Task: estimate the r2SCAN+U result for CrTiO3 (P1).
Answer: constant-volume heat capacity at 50 K 5.0 J/(mol K), constant-volume heat capacity at 100 K 25.0 J/(mol K), constant-volume heat capacity at 200 K 67.5 J/(mol K), constant-volume heat capacity at 298 K 91.5 J/(mol K), constant-volume heat capacity at 600 K 115.0 J/(mol K) and constant-volume heat capacity at 1000 K 121.0 J/(mol K)

Task: estimate the r2SCAN meta-GGA result for CsAsF6 (R-3).
Answer: constant-volume heat capacity at 50 K 60.0 J/(mol K), constant-volume heat capacity at 100 K 88.0 J/(mol K), constant-volume heat capacity at 200 K 132.8 J/(mol K), constant-volume heat capacity at 298 K 159.2 J/(mol K), constant-volume heat capacity at 600 K 186.4 J/(mol K) and constant-volume heat capacity at 1000 K 194.4 J/(mol K)

Q: What does r2SCAN meta-GGA give for beta-MoB (Cmcm)?
A: The constant-volume heat capacity at 50 K is 3.0 J/(mol K), the constant-volume heat capacity at 100 K is 13.4 J/(mol K), the constant-volume heat capacity at 200 K is 28.2 J/(mol K), the constant-volume heat capacity at 298 K is 36.6 J/(mol K), the constant-volume heat capacity at 600 K is 45.8 J/(mol K) and the constant-volume heat capacity at 1000 K is 48.4 J/(mol K).
In the lab, MoB (phase not stated) shows a heat capacity of 39.2 J/(mol K).

Task: estimate the r2SCAN meta-GGA result for Y3O4Br (Cmcm).
Answer: constant-volume heat capacity at 50 K 36.0 J/(mol K), constant-volume heat capacity at 100 K 80.0 J/(mol K), constant-volume heat capacity at 200 K 137.6 J/(mol K), constant-volume heat capacity at 298 K 164.8 J/(mol K), constant-volume heat capacity at 600 K 189.6 J/(mol K) and constant-volume heat capacity at 1000 K 196.0 J/(mol K)

Task: estimate the r2SCAN meta-GGA result for ordered Hg0.5Zn0.5Se2C2N2 (I-4).
Answer: constant-volume heat capacity at 50 K 53.9 J/(mol K), constant-volume heat capacity at 100 K 87.5 J/(mol K), constant-volume heat capacity at 200 K 120.4 J/(mol K), constant-volume heat capacity at 298 K 136.5 J/(mol K), constant-volume heat capacity at 600 K 154.0 J/(mol K) and constant-volume heat capacity at 1000 K 163.1 J/(mol K)

Q: What does r2SCAN+rVV10 give for AgScP2Se6 (P-31c)?
A: The constant-volume heat capacity at 50 K is 93 J/(mol K), the constant-volume heat capacity at 100 K is 157 J/(mol K), the constant-volume heat capacity at 200 K is 208 J/(mol K), the constant-volume heat capacity at 298 K is 228 J/(mol K), the constant-volume heat capacity at 600 K is 243 J/(mol K) and the constant-volume heat capacity at 1000 K is 247 J/(mol K).

Q: What does r2SCAN+U give for CrSb3(PO4)6 (R3)?
A: The constant-volume heat capacity at 50 K is 71 J/(mol K), the constant-volume heat capacity at 100 K is 201 J/(mol K), the constant-volume heat capacity at 200 K is 408 J/(mol K), the constant-volume heat capacity at 298 K is 534 J/(mol K), the constant-volume heat capacity at 600 K is 724 J/(mol K) and the constant-volume heat capacity at 1000 K is 796 J/(mol K).

Q: What does r2SCAN+rVV10 give for BaEr2Se4 (Pnma)?
A: The constant-volume heat capacity at 50 K is 75.6 J/(mol K), the constant-volume heat capacity at 100 K is 134.4 J/(mol K), the constant-volume heat capacity at 200 K is 163.1 J/(mol K), the constant-volume heat capacity at 298 K is 169.4 J/(mol K), the constant-volume heat capacity at 600 K is 172.9 J/(mol K) and the constant-volume heat capacity at 1000 K is 174.3 J/(mol K).